{"compound": "InS (indium sulfide)", "space_group": "C2/m", "system": "at T = 600 K", "method": "r²SCAN+rVV10", "median speed of heat-carrying phonons along the lowest-κ direction [km/s]": 1.1, "median lifetime of phonons carrying heat along the worst-conducting direction [ps]": 7.1}
{"compound": "Si", "space_group": "C2/m", "method": "r2SCAN meta-GGA", "Fröhlich coupling constant α for electrons": 0.009, "e⁻ polaron binding energy [meV]": 0.31, "hole polaron coupling constant (Froehlich alpha)": 0.006, "Eb (hole polaron) [meV]": 0.21, "polaron mass for holes [m₀]": 0.26, "⟨ħω_LO⟩ [meV]": 33}
{"compound": "Na2Si3O7·H2O", "space_group": "P21/c", "method": "r²SCAN shifted to the HSE06 gap", "static refractive index n(0)": 1.49, "electronic contribution to the dielectric constant": 2.21, "refractive index at a wavelength of 589 nm": 1.50, "Δn (long-wavelength limit)": 0.019, "Δn at 589 nm": 0.019, "Abbe no.": 76}
{"compound": "Ca₄GeBr₅", "space_group": "C2/m", "method": "r²SCAN+rVV10", "plasma energy [eV]": 1.58, "√⟨v_F²⟩ [×10⁵ m/s]": 3.09, "ρλ [×10⁻¹⁶ Ω m²]": 99.0, "minimum plasma frequency [eV]": 0.13, "maximum Drude plasma frequency [eV]": 2.70, "ρλ product along the best axis [×10⁻¹⁶ Ω m²]": 38.0}